Simulation summary

## AuSbTe (P3m1)
PBEsol with the coupling to phonons results
Sommerfeld coefficient γ: 4.92 mJ/(mol K²)

## LaMgCu (P-62m)
PBEsol with the coupling to phonons results
Sommerfeld coefficient γ: 12.30 mJ/(mol K²)

## CaZn9Si2 (I41/amd)
PBEsol with the coupling to phonons results
Sommerfeld coefficient γ: 15.15 mJ/(mol K²)

## Al1 O1 Sc3 (Pm-3m)
PBEsol with the coupling to phonons results
Sommerfeld coefficient γ: 9.89 mJ/(mol K²)